Calculated properties

CdO$_{6}$Sb$_{2}$ in #162
functional: AFQMC on cohesion (against r2SCAN)
correction by AFQMC to the cohesive energy: -0.03 eV per atom

B6P in R-3m
functional: AFQMC on cohesion (against r2SCAN)
correction by AFQMC to the cohesive energy: -0.16 eV per atom